Simulation summary

We ran HSE on a native O interstitial in CaIrO3-type MgGeO3 and found that its donor level (+/0) above E_v is 1.19 eV, its donor level (+/0) below E_c is 3.54 eV, its transition level (0/2-) above E_v is 4.24 eV and its transition level (0/2-) below E_c is 0.49 eV.

When O vacancy in Mg3ZnO4 (P4/mmm) (site 1d at 0.5 0.5 0.5) is calculated with DD-RSH-CAM, the double donor level (2+/+) above E_v is 3.36 eV, the double donor level (2+/+) below E_c is 3.14 eV, the donor level (+/0) above E_v is 3.74 eV, the donor level (+/0) below E_c is 2.76 eV, the acceptor level (0/-) above E_v is 6.40 eV and the acceptor level (0/-) below E_c is 0.09 eV.

When a C vacancy in 4H-SiC (crystallographic site 2a located at 0, 0, 0.19) is calculated with r2SCAN with HSE06 band edges, the double acceptor level (-/2-) above E_v is 2.81 eV and the double acceptor level (-/2-) below E_c is 0.33 eV.

When the complex formed by Hf on the Al site and Zr on the Al site in alpha-Al2O3 (R-3c) is calculated with HSE (remark: some electrons of Hf_Al–Zr_Al(-3) may be the host's own), the triple acceptor level (2-/3-) above E_v is 8.03 eV and the triple acceptor level (2-/3-) below E_c is 0.08 eV.

When Sr on the K site in AuK2P (Cmcm) is calculated with HSE, the donor level (+/0) above E_v is 1.46 eV and the donor level (+/0) below E_c is 0.04 eV.

When a native Te interstitial in Al2BaTe4 (P4/nbm) is calculated with r2SCAN+rVV10 with HSE06 band edges, the double donor level (2+/+) above E_v is 1.22 eV, the double donor level (2+/+) below E_c is 1.03 eV, the donor level (+/0) above E_v is 1.23 eV, the donor level (+/0) below E_c is 1.03 eV, the acceptor level (0/-) above E_v is 1.80 eV and the acceptor level (0/-) below E_c is 0.45 eV.

We ran PBE0 on the complex formed by Y on the Al site and Zn on the Al site in AlN and found that its donor level (+/0) above E_v is 0.54 eV and its acceptor level (0/-) above E_v is 1.44 eV.

We ran HSE on N on the O site in 2H-InCuO2 (remark: further charges may be stable) and found that its acceptor level (0/-) above E_v is 0.57 eV and its acceptor level (0/-) below E_c is 1.11 eV.

When Li on the Hg site in SnHgCu2SeS3 (Cm) is calculated with r2SCAN with HSE06 band edges, the acceptor level (0/-) above E_v is 0.05 eV and the acceptor level (0/-) below E_c is 0.57 eV.

We ran DD-RSH-CAM on Si on the Al site in Ba3AlB3O9 (R-3) (3b (0, 0, 0.5)) and found that its transition level (+/-) above E_v is 6.87 eV and its transition level (+/-) below E_c is 1.39 eV.

When Co on the Li site in cation-ordered rock-salt NbLi3O4 is calculated with r2SCAN with HSE06 band edges (remark: further charges may be stable), the donor level (+/0) above E_v is 3.60 eV and the donor level (+/0) below E_c is 1.91 eV.

When W vacancy in 2H-WTe2 (P63/mmc) is calculated with r2SCAN+rVV10 with HSE06 band edges, the double acceptor level (-/2-) above E_v is 1.04 eV and the double acceptor level (-/2-) below E_c is 0.20 eV.

We ran r2SCAN+rVV10 with HSE06 band edges on a C vacancy in C15H10Cl2O (P-1) (atomic position 2i: 0.42, 0.48, 0.32) and found that its donor level (+/0) above E_v is 0.14 eV and its donor level (+/0) below E_c is 2.82 eV.

We ran HSE on interstitial H in BaAuSF (Cmme) (remark: further charges may be stable) and found that its transition level (+/-) above E_v is 1.35 eV and its transition level (+/-) below E_c is 1.00 eV.

When a native Zr interstitial in Zr3O3N2 (Cm) is calculated with r2SCAN with HSE06 band edges (remark: further charges may be stable), the transition level (4+/3+) above E_v is 2.32 eV, the transition level (4+/3+) below E_c is 1.56 eV, the triple donor level (3+/2+) above E_v is 2.59 eV and the triple donor level (3+/2+) below E_c is 1.29 eV.

We ran DD-RSH-CAM on W on the As site in As2O5 (P2_12_12_1) (crystallographic site 4a located at 0.12, 0.65, 0.9) (remark: further charges may be stable) and found that its donor level (+/0) above E_v is 4.09 eV and its donor level (+/0) below E_c is 1.82 eV.

When the complex formed by S on the O site and a Na interstitial defect in quartz (SiO2) (P3_221) is calculated with r²SCAN (remark: S_O–Na_i(+3) may not be converged; the host may rearrange around S_O–Na_i(+3)), the transition level (3+/0) above E_v is 1.35 eV.

We ran HSE on Li on the Zn site in Be3ZnTe4 (P-43m) and found that its acceptor level (0/-) above E_v is 0.12 eV and its acceptor level (0/-) below E_c is 2.59 eV.

We ran HSE on Ge on the Mg site in spinel Mg2GeO4 (remark: further charges may be stable) and found that its transition level (2+/0) above E_v is 3.97 eV and its transition level (2+/0) below E_c is 1.25 eV.

We ran HSE on a H interstitial defect in γ-TeO2 and found that its transition level (+/-) above E_v is 3.33 eV and its transition level (+/-) below E_c is 0.92 eV.

When Sb on the Si site in MgSi2B12 (Pnma) (Wyckoff 4c, x = 0.42, y = 0.25, z = 0.1) is calculated with r2SCAN with HSE06 band edges (remark: further charges may be stable), the donor level (+/0) above E_v is 2.55 eV and the donor level (+/0) below E_c is 0.09 eV.

When In on Cd's site in Cu2CdSiTe2Se2 (Fmm2) is calculated with HSE, the donor level (+/0) above E_v is 1.04 eV, the donor level (+/0) below E_c is 0.14 eV, the acceptor level (0/-) above E_v is 1.08 eV and the acceptor level (0/-) below E_c is 0.10 eV.

When Cu on the Si site in Si2ON2 (Cmc2_1) is calculated with r2SCAN with HSE06 band edges, the triple acceptor level (2-/3-) above E_v is 5.53 eV and the triple acceptor level (2-/3-) below E_c is 1.08 eV.

When Mg on the Sc site in ScY5N6 (C2/m) is calculated with r2SCAN with HSE06 band edges, the acceptor level (0/-) above E_v is 0.00 eV and the acceptor level (0/-) below E_c is 1.07 eV.

We ran HSE on a native N interstitial in Ga7BN8 (Cm) (remark: further charges may be stable) and found that its acceptor level (0/-) above E_v is 2.44 eV, its acceptor level (0/-) below E_c is 0.98 eV, its transition level (-/3-) above E_v is 3.33 eV and its transition level (-/3-) below E_c is 0.10 eV.

When Be on the B site in CaSnB2O6 (R-3) is calculated with HSE, the acceptor level (0/-) above E_v is 1.25 eV and the acceptor level (0/-) below E_c is 4.63 eV.

When Ho on the Ba site in Mg2BaP2 (P-3m1) is calculated with HSE (remark: 4f levels left out), the donor level (+/0) above E_v is 1.76 eV and the donor level (+/0) below E_c is 0.03 eV.

When O vacancy in Sr2RhSbO6 (P21/c) (site 4e at 0.25 0.72 0.46) is calculated with r2SCAN with HSE06 band edges (remark: further charges may be stable), the acceptor level (0/-) above E_v is 1.72 eV and the acceptor level (0/-) below E_c is 0.31 eV.

When La on Ba's site in Na2Ba2UO2S4 (P-1) is calculated with HSE (remark: further charges may be stable), the donor level (+/0) above E_v is 1.29 eV and the donor level (+/0) below E_c is 1.27 eV.

When Ga on Mg's site in CuMg2GaSe4 (I-42m) is calculated with HSE (remark: further charges may be stable), the donor level (+/0) above E_v is 2.18 eV and the donor level (+/0) below E_c is 0.03 eV.

We ran HSE on La on the Sr site in SrSeO3 (P2_1/c) and found that its transition level (+/-) above E_v is 3.76 eV, its transition level (+/-) below E_c is 2.13 eV, its transition level (-/3-) above E_v is 4.13 eV and its transition level (-/3-) below E_c is 1.75 eV.

We ran HSE on Y on the Ba site in BaPdS2O8 (C2/m) and found that its donor level (+/0) above E_v is 1.59 eV and its donor level (+/0) below E_c is 1.73 eV.